Q: What does r2SCAN+rVV10 give for In2ZnAg2S5 (space group Cm, #8)?
A: The magnetic moment is 0.00 μB per atom.

Task: estimate the r2SCAN+rVV10 result for Bi2Mg2Na (space group P-3m1, #164).
Answer: B0 26 GPa

Q: What does DFT-r2SCAN give for the (11-1) surface of Li4(O2)3 (space group Cc) (ending in 2 O over 2 Li)?
A: The work function is 5.07 eV.

Task: estimate the DFT-HSE06 result for Pu2Ti2O5Se2 (space group I4/mmm).
Answer: calculated energy gap for one spin direction 1.19 eV